Calculated properties

Crystal  Symmetry  Method  Result
SrLaI4  C2/c  r2SCAN+rVV10  energy above hull (E_hull) 0.0 meV per atom; E_coh 3.80 eV per atom; Fermi-level density of states 0.003 per eV per atom; Sommerfeld parameter γ from the bare DOS at E_F 0.036 mJ/(mol K²); ρ_calc 5.24 g/cm3; energy of formation including the spin-orbit interaction -1.781 eV per atom
CoPt₄Cu  P4/mmm, tetragonal  r2SCAN  energy above hull (E_hull) 23 meV per atom; E_coh 5.35 eV per atom; Fermi-level density of states 0.75 per eV per atom; Sommerfeld parameter γ from the bare DOS at E_F 10.56 mJ/(mol K²); ρ_calc 17.82 g/cm3; energy of formation including the spin-orbit interaction -0.119 eV per atom
Ir₂VSi  P4/mmm, tetragonal  r2SCAN  energy above hull (E_hull) 74 meV per atom; E_coh 6.53 eV per atom; Fermi-level density of states 0.36 per eV per atom; Sommerfeld parameter γ from the bare DOS at E_F 3.36 mJ/(mol K²); ρ_calc 14.28 g/cm3; energy of formation including the spin-orbit interaction -0.612 eV per atom
ScMgPtZn  F4̄3m, cubic  r2SCAN  energy above hull (E_hull) 32 meV per atom; E_coh 3.98 eV per atom; Fermi-level density of states 0.48 per eV per atom; Sommerfeld parameter γ from the bare DOS at E_F 4.48 mJ/(mol K²); ρ_calc 8.08 g/cm3; energy of formation including the spin-orbit interaction -0.747 eV per atom
SrNi₂Pt₃  P6/mmm, hexagonal  r2SCAN  energy above hull (E_hull) 23 meV per atom; E_coh 5.20 eV per atom; Fermi-level density of states 0.59 per eV per atom; Sommerfeld parameter γ from the bare DOS at E_F 8.34 mJ/(mol K²); ρ_calc 12.94 g/cm3; energy of formation including the spin-orbit interaction -0.493 eV per atom
Mo₂O₃F  Cmcm, orthorhombic  r2SCAN+U  energy above hull (E_hull) 42 meV per atom; Fermi-level density of states 0.08 per eV per atom; Sommerfeld parameter γ from the bare DOS at E_F 1.20 mJ/(mol K²); ρ_calc 5.85 g/cm3
MgCu4ZnIn2  P4/mmm  r2SCAN  energy above hull (E_hull) 113 meV per atom; E_coh 2.98 eV per atom; Fermi-level density of states 0.19 per eV per atom; Sommerfeld parameter γ from the bare DOS at E_F 3.52 mJ/(mol K²); ρ_calc 7.91 g/cm3
La4Ni3FeO12  P-1  r2SCAN+U  energy above hull (E_hull) 2 meV per atom; Fermi-level density of states 0.13 per eV per atom; Sommerfeld parameter γ from the bare DOS at E_F 6.0 mJ/(mol K²); ρ_calc 7.03 g/cm3
Y2PdGe  P21/m  r2SCAN  energy above hull (E_hull) 8 meV per atom; E_coh 5.03 eV per atom; Fermi-level density of states 0.17 per eV per atom; Sommerfeld parameter γ from the bare DOS at E_F 1.56 mJ/(mol K²); ρ_calc 6.44 g/cm3
Mg4Ag3Bi  R-3m  r2SCAN  energy above hull (E_hull) 78 meV per atom; E_coh 2.37 eV per atom; Fermi-level density of states 0.28 per eV per atom; Sommerfeld parameter γ from the bare DOS at E_F 5.28 mJ/(mol K²); ρ_calc 6.35 g/cm3; energy of formation including the spin-orbit interaction -0.150 eV per atom
FeSn3  I41/acd  r2SCAN  energy above hull (E_hull) 159 meV per atom; E_coh 3.45 eV per atom; Fermi-level density of states 0.41 per eV per atom; Sommerfeld parameter γ from the bare DOS at E_F 3.84 mJ/(mol K²); ρ_calc 7.49 g/cm3; energy of formation including the spin-orbit interaction 0.162 eV per atom
Sr₃Ir₃Ga₈  Immm, orthorhombic  r2SCAN  energy above hull (E_hull) 118 meV per atom; E_coh 4.04 eV per atom; Fermi-level density of states 0.45 per eV per atom; Sommerfeld parameter γ from the bare DOS at E_F 14.8 mJ/(mol K²); ρ_calc 8.39 g/cm3; energy of formation including the spin-orbit interaction -0.496 eV per atom
MgZr4Pd5  P4/mmm  r2SCAN  energy above hull (E_hull) 74 meV per atom; E_coh 5.11 eV per atom; Fermi-level density of states 0.89 per eV per atom; Sommerfeld parameter γ from the bare DOS at E_F 20.9 mJ/(mol K²); ρ_calc 8.45 g/cm3
MoPd5Pt2  Pbam  r2SCAN  energy above hull (E_hull) 13 meV per atom; E_coh 4.83 eV per atom; Fermi-level density of states 0.86 per eV per atom; Sommerfeld parameter γ from the bare DOS at E_F 16.16 mJ/(mol K²); ρ_calc 14.13 g/cm3; energy of formation including the spin-orbit interaction -0.140 eV per atom
Ba₂Ag₅Ge₃  P4̄m2, tetragonal  r2SCAN  energy above hull (E_hull) 126 meV per atom; E_coh 3.25 eV per atom; Fermi-level density of states 0.35 per eV per atom; Sommerfeld parameter γ from the bare DOS at E_F 8.3 mJ/(mol K²); ρ_calc 7.14 g/cm3
La₂ZnIn  Pmm2, orthorhombic  r2SCAN  energy above hull (E_hull) 39 meV per atom; E_coh 3.40 eV per atom; Fermi-level density of states 0.81 per eV per atom; Sommerfeld parameter γ from the bare DOS at E_F 7.60 mJ/(mol K²); ρ_calc 6.75 g/cm3
ScZn2In  Amm2  r2SCAN  energy above hull (E_hull) 77 meV per atom; E_coh 2.65 eV per atom; Fermi-level density of states 0.35 per eV per atom; Sommerfeld parameter γ from the bare DOS at E_F 3.24 mJ/(mol K²); ρ_calc 6.56 g/cm3
Y₂CuIn  P4/mmm, tetragonal  r2SCAN  energy above hull (E_hull) 46 meV per atom; E_coh 4.06 eV per atom; Fermi-level density of states 0.60 per eV per atom; Sommerfeld parameter γ from the bare DOS at E_F 5.72 mJ/(mol K²); ρ_calc 6.24 g/cm3
LaCu₄GeP₂  P4/nmm, tetragonal  r2SCAN  energy above hull (E_hull) 57 meV per atom; E_coh 4.24 eV per atom; Fermi-level density of states 0.27 per eV per atom; Sommerfeld parameter γ from the bare DOS at E_F 5.04 mJ/(mol K²); ρ_calc 6.94 g/cm3
Rb2CmO3  C2/m  r2SCAN  energy above hull (E_hull) 8 meV per atom; E_coh 4.51 eV per atom; Fermi-level density of states 0.48 per eV per atom; Sommerfeld parameter γ from the bare DOS at E_F 1.37 ×10⁻⁴ k_B/K per atom; ρ_calc 6.83 g/cm3; net magnetic moment 6 μB per formula unit
Sr2YPd4Ga3  P-4m2  r2SCAN  energy above hull (E_hull) 57 meV per atom; E_coh 4.02 eV per atom; Fermi-level density of states 0.58 per eV per atom; Sommerfeld parameter γ from the bare DOS at E_F 13.8 mJ/(mol K²); ρ_calc 6.95 g/cm3
Hf₂CuB₂  Cmmm, orthorhombic  r2SCAN  energy above hull (E_hull) 40 meV per atom; E_coh 6.47 eV per atom; Fermi-level density of states 0.35 per eV per atom; Sommerfeld parameter γ from the bare DOS at E_F 4.15 mJ/(mol K²); ρ_calc 11.6 g/cm3; energy of formation including the spin-orbit interaction -0.674 eV per atom
Sc₈Ru₂Zn  Imm2, orthorhombic  r2SCAN  energy above hull (E_hull) 22 meV per atom; E_coh 4.55 eV per atom; Fermi-level density of states 0.87 per eV per atom; Sommerfeld parameter γ from the bare DOS at E_F 22.4 mJ/(mol K²); ρ_calc 4.61 g/cm3
SrCaCu2Ga2  P-3m1  r2SCAN  energy above hull (E_hull) 62 meV per atom; E_coh 3.20 eV per atom; Fermi-level density of states 0.65 per eV per atom; Sommerfeld parameter γ from the bare DOS at E_F 9.18 mJ/(mol K²); ρ_calc 4.96 g/cm3